Simulation summary

formula; symmetry; case; theory; result
orthorhombic C1 Mn1 N2 Th2; Immm, no. 71; double counting: following, bands: pbesol, kelvin: 600; PBEsol+DMFT at 600 K, paramagnetic; "DMFT gap in the paramagnetic phase 0.0 eV; long-time local moment from DMFT 2.73 Bohr magnetons; DMFT instantaneous local magnetic moment 3.09 Bohr magnetons"
cubic Fe1 Ir3; Pm-3m, no. 221; u: 6.8, j: 0.88, double counting: fixed, bands: r2scan, kelvin: 600; r2SCAN+DMFT at 600 K with U = 6.8 eV, J = 0.88 eV and a fixed double counting, paramagnetic; "DMFT gap in the paramagnetic phase 0.0 eV; DMFT mass enhancement 1.43; coefficient of the T-linear electronic heat capacity per formula unit in DMFT 13.7 mJ/(mol K²); maximum single-axis long-lived local moment of the paramagnetic phase from DMFT 0.83 Bohr magnetons; largest instantaneous local magnetic moment along one axis from DMFT 2.07 Bohr magnetons"
orthorhombic Li5 Nb1 P3; Imm2, no. 44; double counting: fixed, bands: r2scan, kelvin: 300; r2SCAN+DMFT at 300 K with a fixed double counting, paramagnetic; "DMFT gap in the paramagnetic phase 0.0 eV; DMFT mass enhancement 1.50; coefficient of the T-linear electronic heat capacity per formula unit in DMFT 14.1 mJ/(mol K²); maximum single-axis long-lived local moment of the paramagnetic phase from DMFT 0.29 Bohr magnetons; largest instantaneous local magnetic moment along one axis from DMFT 1.74 Bohr magnetons"
orthorhombic Au1 C3 Ga2 Hf2 Mn4; Cmcm, no. 63; double counting: fixed, bands: r2scan, kelvin: 600; r2SCAN+DMFT at 600 K with a fixed double counting, paramagnetic; "DMFT gap in the paramagnetic phase 0.0 eV; maximum single-axis long-lived local moment of the paramagnetic phase from DMFT 0.73 Bohr magnetons; largest instantaneous local magnetic moment along one axis from DMFT 2.10 Bohr magnetons"
cubic Rh1 V1; Pm-3m, no. 221; double counting: fixed, bands: pbesol, kelvin: 600; PBEsol+DMFT at 600 K with a fixed double counting, paramagnetic; "DMFT gap in the paramagnetic phase 0.0 eV; DMFT mass enhancement 1.85; coefficient of the T-linear electronic heat capacity per formula unit in DMFT 27.0 mJ/(mol K²); maximum single-axis long-lived local moment of the paramagnetic phase from DMFT 1.11 Bohr magnetons; largest instantaneous local magnetic moment along one axis from DMFT 2.14 Bohr magnetons"
tetragonal Co3 Ni4 Pt1; P4/mmm, no. 123; double counting: fixed, bands: r2scan, kelvin: 600; r2SCAN+DMFT at 600 K with a fixed double counting, paramagnetic; "DMFT gap in the paramagnetic phase 0.0 eV; maximum single-axis long-lived local moment of the paramagnetic phase from DMFT 0.95 Bohr magnetons"
Ti4GaC2; R-3m; double counting: fixed, bands: pbesol, kelvin: 600; PBEsol+DMFT at 600 K with a fixed double counting, paramagnetic; "DMFT gap in the paramagnetic phase 0.0 eV; DMFT mass enhancement 1.14; coefficient of the T-linear electronic heat capacity per formula unit in DMFT 7.9 mJ/(mol K²); long-time local moment from DMFT 0.09 Bohr magnetons; DMFT instantaneous local magnetic moment 1.568 Bohr magnetons"
Ti8AlC4; I4/m; -; r2SCAN+DMFT at 600 K with a fixed double counting, paramagnetic; "DMFT gap in the paramagnetic phase 0.0 eV; DMFT mass enhancement 1.13; largest instantaneous local magnetic moment along one axis from DMFT 1.56 Bohr magnetons; maximum single-axis long-lived local moment of the paramagnetic phase from DMFT 0.08 Bohr magnetons"